Computed values

Ga2GeTe in I-42d (pair: Ge Te) was studied in a learned potential, in random cells that it relaxed and DFT didn't, where its ordering energy from a machine-learning potential, with cells relaxed by the potential rather than by DFT equals 59 meV per atom.